DFT results

We ran r2SCAN on rhombohedral K$_{2}$Fe$_{2}$PdO$_{5}$ (potassium iron palladium oxide) (space group R32, rhombohedral) and found that its cell volume V (hexagonal axes, Z = 9) is 1385 Å³.